Calculated properties

MgCrO3 (magnesium chromium oxide) in Pnma by r2SCAN+U → spin splitting between the valence band edges 0.95 eV, fully spin-polarised energy range at the bottom of the conduction band 1.43 eV